orthorhombic Ge1 Se1 Te1 in I2₁2₁2₁, No. 24 by r2SCAN+rVV10 → total spin moment per formula unit 0.00 μB